Computed values

ordered Mg₀.₂₅Hg₀.₅Cd₀.₂₅Te in I4̄2m, No. 121 by r²SCAN+rVV10 => elastic tensor component C11 52.0 GPa, elastic tensor component C12 36.8 GPa, elastic tensor component C13 36.4 GPa, elastic tensor component C33 51.0 GPa, elastic tensor component C44 18.9 GPa, elastic tensor component C66 19.4 GPa
SnAs3Te6 in P21/m by r²SCAN+rVV10 => elastic tensor component C11 29.5 GPa, elastic tensor component C12 24.2 GPa, elastic tensor component C13 15.1 GPa, elastic tensor component C22 69.6 GPa, elastic tensor component C23 16.5 GPa, elastic tensor component C33 28.6 GPa
Zr3(AsO4)4(O2)2 in P-1 by r2SCAN => elastic tensor component C24 -7.1 GPa, elastic tensor component C25 -4.5 GPa, elastic tensor component C26 15.9 GPa, elastic tensor component C34 -14.8 GPa, elastic tensor component C35 -5.8 GPa, elastic tensor component C36 16.3 GPa
Zr₅O₂N₅ in Cm, No. 8 by r2SCAN => elastic tensor component C11 454 GPa, elastic tensor component C12 126 GPa, elastic tensor component C13 160 GPa, elastic tensor component C22 522 GPa, elastic tensor component C23 124 GPa, elastic tensor component C33 350 GPa
Sm₂SiO₄Se in Pbcm, No. 57 by r2SCAN => elastic tensor component C11 214 GPa, elastic tensor component C12 79.8 GPa, elastic tensor component C13 56.4 GPa, elastic tensor component C22 211 GPa, elastic tensor component C23 66.1 GPa, elastic tensor component C33 210 GPa
C5H10ErNO8 in P21 by r²SCAN+rVV10 => elastic tensor component C46 0.8 GPa
C2HAg2ClN2S2 in P21/c by r²SCAN+rVV10 => elastic tensor component C44 8.1 GPa, elastic tensor component C55 2.5 GPa, elastic tensor component C66 5.1 GPa, elastic tensor component C15 -0.7 GPa, elastic tensor component C25 -2.9 GPa, elastic tensor component C35 -1.3 GPa
Zn₄PdNiLa₂ in Amm2, No. 38 by r2SCAN => elastic tensor component C11 96.3 GPa, elastic tensor component C12 89.6 GPa, elastic tensor component C13 44.1 GPa, elastic tensor component C22 121 GPa, elastic tensor component C23 58.0 GPa, elastic tensor component C33 111 GPa
Ag₃Sc₅ in P4/mmm, No. 123 by r2SCAN => elastic tensor component C11 114 GPa, elastic tensor component C12 53.1 GPa, elastic tensor component C13 61.3 GPa, elastic tensor component C33 102 GPa, elastic tensor component C44 47.4 GPa, elastic tensor component C66 37.2 GPa
SnZnSi₂O₆ in C2/c, No. 15 by r2SCAN => elastic tensor component C44 44.2 GPa, elastic tensor component C55 61.7 GPa, elastic tensor component C66 46.3 GPa, elastic tensor component C15 26.3 GPa, elastic tensor component C25 6.8 GPa, elastic tensor component C35 24.7 GPa
NaH2As3O9 in P-1 by r2SCAN => elastic tensor component C45 2.5 GPa, elastic tensor component C46 -3.4 GPa, elastic tensor component C56 -3.7 GPa
Os₂GdSi₂ in I4/mmm, No. 139 by r2SCAN => elastic tensor component C11 290 GPa, elastic tensor component C12 106 GPa, elastic tensor component C13 124 GPa, elastic tensor component C33 251 GPa, elastic tensor component C44 91.9 GPa, elastic tensor component C66 119 GPa
Rb2NaCo(CN)6 in P21/c by r2SCAN => elastic tensor component C11 27.6 GPa, elastic tensor component C12 20.0 GPa, elastic tensor component C13 12.4 GPa, elastic tensor component C22 35.8 GPa, elastic tensor component C23 12.7 GPa, elastic tensor component C33 37.5 GPa
Mn₅Ti₆Si in Pmmn, No. 59 by r2SCAN => elastic tensor component C11 202 GPa, elastic tensor component C12 82.7 GPa, elastic tensor component C13 64.4 GPa, elastic tensor component C22 239 GPa, elastic tensor component C23 78.1 GPa, elastic tensor component C33 216 GPa
Mo₂W₃Nb₄ in P3̄m1, No. 164 by r2SCAN => elastic tensor component C11 363 GPa, elastic tensor component C12 177 GPa, elastic tensor component C13 191 GPa, elastic tensor component C33 342 GPa, elastic tensor component C44 114 GPa, elastic tensor component C14 26.8 GPa
Al₄Au₄La₃ in Immm, No. 71 by r2SCAN => elastic tensor component C44 30.6 GPa, elastic tensor component C55 33.1 GPa, elastic tensor component C66 25.8 GPa